Q: What does r2SCAN+rVV10 give for LiBa2Ag3Sb4 (P-4m2)?
A: The plasma frequency is 4.16 eV, the RMS Fermi velocity is 7.55 ×10⁵ m/s, the ρ_0 × λ is 23.5 ×10⁻¹⁶ Ω m², the minimum unscreened plasma frequency is 1.41 eV, the ω_p,max is 4.99 eV and the product of resistivity and electron mean free path along the most favourable axis is 16.7 ×10⁻¹⁶ Ω m².

Q: What does DFT (r2SCAN) give for Ba2Cu2Ga (Immm)?
A: The plasma frequency is 3.28 eV, the RMS Fermi velocity is 3.78 ×10⁵ m/s, the ρ_0 × λ is 18.5 ×10⁻¹⁶ Ω m², the minimum unscreened plasma frequency is 2.62 eV, the ω_p,max is 3.98 eV and the product of resistivity and electron mean free path along the most favourable axis is 13.8 ×10⁻¹⁶ Ω m².

Task: estimate the DFT (r2SCAN) result for SrPd2Sn2 (C2/m).
Answer: plasma frequency 4.63 eV, RMS Fermi velocity 7.25 ×10⁵ m/s, ρ_0 × λ 17.8 ×10⁻¹⁶ Ω m², minimum unscreened plasma frequency 4.31 eV, ω_p,max 5.00 eV and product of resistivity and electron mean free path along the most favourable axis 17.0 ×10⁻¹⁶ Ω m²

Task: estimate the DFT (r2SCAN) result for MnCoCuZn (F-43m).
Answer: plasma frequency 6.37 eV, RMS Fermi velocity 8.35 ×10⁵ m/s, ρ_0 × λ 11.0 ×10⁻¹⁶ Ω m² and degree of transport spin polarisation 85 %

Task: estimate the DFT (r2SCAN) result for FeSi2 (C2/m).
Answer: plasma frequency 1.79 eV, RMS Fermi velocity 2.14 ×10⁵ m/s, ρ_0 × λ 37.6 ×10⁻¹⁶ Ω m², minimum unscreened plasma frequency 1.24 eV, ω_p,max 2.37 eV and product of resistivity and electron mean free path along the most favourable axis 24.4 ×10⁻¹⁶ Ω m²

Task: estimate the DFT (r2SCAN) result for Ta2MnB2 (P4/mbm).
Answer: plasma frequency 2.84 eV, RMS Fermi velocity 2.89 ×10⁵ m/s, ρ_0 × λ 19.4 ×10⁻¹⁶ Ω m², minimum unscreened plasma frequency 2.63 eV, ω_p,max 3.21 eV and product of resistivity and electron mean free path along the most favourable axis 14.8 ×10⁻¹⁶ Ω m²

Task: estimate the DFT (r2SCAN) result for Cu3NiS4 (I-42m).
Answer: plasma frequency 3.94 eV, RMS Fermi velocity 3.74 ×10⁵ m/s, ρ_0 × λ 13.8 ×10⁻¹⁶ Ω m², minimum unscreened plasma frequency 3.93 eV, ω_p,max 3.95 eV and product of resistivity and electron mean free path along the most favourable axis 13.2 ×10⁻¹⁶ Ω m²

Task: estimate the DFT (r2SCAN) result for SrPd2Pt3 (P6/mmm).
Answer: plasma frequency 4.77 eV, RMS Fermi velocity 5.42 ×10⁵ m/s, ρ_0 × λ 12.5 ×10⁻¹⁶ Ω m², minimum unscreened plasma frequency 4.56 eV, ω_p,max 5.17 eV and product of resistivity and electron mean free path along the most favourable axis 9.48 ×10⁻¹⁶ Ω m²

Task: estimate the DFT (r2SCAN) result for Ag7Au2In2Sn (Imm2).
Answer: plasma frequency 5.95 eV, RMS Fermi velocity 10.2 ×10⁵ m/s, ρ_0 × λ 14.7 ×10⁻¹⁶ Ω m², minimum unscreened plasma frequency 4.60 eV, ω_p,max 7.02 eV and product of resistivity and electron mean free path along the most favourable axis 11.2 ×10⁻¹⁶ Ω m²

Task: estimate the DFT (r2SCAN) result for KCoVS3 (P21/m).
Answer: plasma frequency 0.56 eV, RMS Fermi velocity 1.46 ×10⁵ m/s, ρ_0 × λ 260 ×10⁻¹⁶ Ω m², minimum unscreened plasma frequency 0.08 eV, ω_p,max 0.85 eV and product of resistivity and electron mean free path along the most favourable axis 129 ×10⁻¹⁶ Ω m²

Task: estimate the DFT (r2SCAN) result for Ti2MnRh3 (Cmmm).
Answer: plasma frequency 4.07 eV, RMS Fermi velocity 4.30 ×10⁵ m/s, ρ_0 × λ 13.4 ×10⁻¹⁶ Ω m², minimum unscreened plasma frequency 3.02 eV, ω_p,max 5.37 eV and product of resistivity and electron mean free path along the most favourable axis 7.61 ×10⁻¹⁶ Ω m²

Q: What does DFT (r2SCAN) give for ScRhGa3 (Pm-3m)?
A: The plasma frequency is 2.95 eV, the RMS Fermi velocity is 3.52 ×10⁵ m/s and the ρ_0 × λ is 21.8 ×10⁻¹⁶ Ω m².